Within r²SCAN, Sr(BF4)2 in P-4n2 is found to have an epitaxial strain on germanium (001) at the optimal symmetry-conserving lattice match of 5.0 %, a misfit strain ε on Ge(001) (optimal simple match with symmetry preserved) of 5.0 % and a misfit strain for the best simple lattice match to Ge(001) of 5.0 %.